{"compound": "Hf2O", "space_group": "#136", "method": "r2SCAN", "remark": "doubtful", "unit cell volume (6 atoms) [Å³]": 92.50}
{"compound": "Rb2Cu4Cm4S9", "space_group": "#12", "method": "r2SCAN", "conventional cell volume (38 atoms) [Å³]": 858.8}
{"compound": "Co2RhTa", "space_group": "#123", "method": "PBEsol", "unit-cell volume (Z = 1) [Å³]": 50.04, "volume per atom [Å³]": 12.51}
{"compound": "MgCaBaF6", "space_group": "#163", "method": "r2SCAN", "unit cell volume [Å³]": 299.9, "number of formula units Z": 2}
{"compound": "Al3Cu2NiY3", "space_group": "#189", "method": "PBEsol", "unit cell volume (Z = 1) [Å³]": 164.2, "volume per atom [Å³]": 18.24}
{"compound": "β-ferrous molybdate", "method": "r2SCAN+U", "volume of the unit cell [Å³]": 661.9, "number of formula units Z": 8}
{"compound": "LiSi2BN4", "space_group": "#31", "method": "r2SCAN", "cell volume V [Å³]": 133.3, "number of atoms in the cell": 16}
{"compound": "B1 yttrium monoarsenide", "method": "PET-OMAD-S (machine-learned potential)", "unit cell volume [Å³]": 190.0, "number of formula units Z": 4, "volume per atom [Å³]": 23.76}
{"compound": "CaLa2TiO6", "space_group": "R-3", "method": "LC-ωPBE", "volume of the unit cell (hexagonal axes) [Å³]": 404.3, "number of atoms in the cell": 30}
{"compound": "beta-trigermanium tetranitride", "method": "MACE-MPA-0+D3(BJ) (machine-learned potential)", "unit cell volume [Å³]": 174.5, "number of formula units Z": 2}
{"compound": "fluorite-type SrCl2", "space_group": "Fm-3m", "method": "LDA", "volume of the unit cell [Å³]": 317.4, "number of atoms in the cell": 12}
{"compound": "AgIn5Te8", "space_group": "P-42m", "method": "PET-MAD-S 1.6 (machine-learned potential)", "conventional cell volume (14 atoms) [Å³]": 499.5}
{"compound": "PbTl2S2", "space_group": "#166", "method": "optB86b-vdW", "cell volume (hexagonal axes) [Å³]": 431.1, "number of atoms in the cell": 15}
{"compound": "AlMg2AgTe4", "space_group": "#121", "method": "HSE06+D3", "cell volume [Å³]": 489.6, "number of atoms in the cell": 16}
{"compound": "ordered Mg0.5Hg0.5Se", "space_group": "#122", "method": "HSE06", "unit cell volume [Å³]": 445.4, "number of atoms in the cell": 16}
{"compound": "rock-salt caesium fluoride", "method": "PET-OMAD-S (machine-learned potential)", "cell volume [Å³]": 210.2, "number of formula units Z": 4}
{"compound": "zirconium thallium carbide", "space_group": "#194", "method": "r2SCAN", "unit-cell volume (8 atoms) [Å³]": 148.5, "volume per atom [Å³]": 18.56}
{"compound": "Au4Sr5Ge", "space_group": "#123", "method": "r2SCAN", "unit cell volume [Å³]": 278.0, "number of formula units Z": 1}
{"compound": "PdFr2F6", "space_group": "#225", "method": "PET-MAD-S 1.6 (machine-learned potential)", "conventional cell volume (36 atoms) [Å³]": 731.2, "volume per atom [Å³]": 20.31}
{"compound": "Bi2ZnSe4", "space_group": "#166", "method": "PBE+D3(BJ)", "unit cell volume (hexagonal axes) [Å³]": 528.9, "number of formula units Z": 3}
{"compound": "rock-salt scandium monosulphide", "space_group": "#225", "method": "r2SCAN+rVV10", "cell volume (Z = 4) [Å³]": 140.0, "volume per atom [Å³]": 17.50}
{"compound": "ZnCl2", "space_group": "P42/nmc", "method": "r2SCAN", "cell volume [Å³]": 149.9, "number of formula units Z": 2, "volume per atom [Å³]": 24.98}
{"compound": "V2Re7", "space_group": "P-3m1", "method": "TM", "volume of the conventional unit cell [Å³]": 128.6, "number of atoms in the cell": 9, "volume per atom [Å³]": 14.28}
{"compound": "NbBaKSe4", "space_group": "#11", "method": "PBE", "cell volume (14 atoms) [Å³]": 488.5, "volume per atom [Å³]": 34.89}
{"compound": "Zn4S3Te", "space_group": "#156", "method": "r2SCAN+D3(BJ)", "cell volume V [Å³]": 169.5, "number of formula units Z": 1}
{"compound": "GaAlNP", "space_group": "#31", "method": "PBEsol", "cell volume (8 atoms) [Å³]": 121.2}
{"compound": "Ga3InP4", "space_group": "#160", "method": "GFN1-xTB (tight binding)", "cell volume V (hexagonal axes) [Å³]": 555.6, "number of formula units Z": 3}
{"compound": "La3Fe2Cu2Si4", "space_group": "Immm", "method": "r2SCAN", "cell volume V [Å³]": 427.0, "number of formula units Z": 2, "volume per atom [Å³]": 19.41}
{"compound": "V3BC", "space_group": "#12", "method": "r2SCAN", "volume of the conventional unit cell (Z = 4) [Å³]": 201.2}
{"compound": "SnWV", "space_group": "#139", "method": "PET-OMat-S (machine-learned potential)", "volume of the conventional unit cell (12 atoms) [Å³]": 219.0, "volume per atom [Å³]": 18.25}
{"compound": "UCuTlSe4", "space_group": "#11", "method": "r2SCAN+rVV10", "cell volume V [Å³]": 345.4, "number of formula units Z": 2}
{"compound": "Fe", "space_group": "Fm-3m", "method": "PBEsol", "remark": "doubtful", "unit cell volume [Å³]": 39.39, "number of atoms in the cell": 4}